DFT results

Formula	Symmetry	Method	C–H nearest-neighbor distance [angstrom]	C–N nearest-neighbor distance [angstrom]	C–O nearest-neighbor distance [angstrom]	Shortest C–C distance [angstrom]
triclinic C36H29N3O8	P1	r²SCAN+rVV10	1.08	1.15	1.21	1.38